{"compound": "PtPd3Se4", "space_group": "P42/m, #84", "method": "DFT (r2SCAN)", "elastic constant (C11) [GPa]": 148, "elastic constant (C12) [GPa]": 82.0, "elastic constant (C13) [GPa]": 79.3, "elastic constant (C33) [GPa]": 167, "elastic constant (C44) [GPa]": 20.7, "elastic constant (C66) [GPa]": 35.7}
{"compound": "Cu4MgLa2Si3", "space_group": "P-4m2, #115", "method": "DFT (r2SCAN)", "elastic constant (C11) [GPa]": 180, "elastic constant (C12) [GPa]": 44.5, "elastic constant (C13) [GPa]": 72.8, "elastic constant (C33) [GPa]": 137, "elastic constant (C44) [GPa]": 66.7, "elastic constant (C66) [GPa]": 55.8}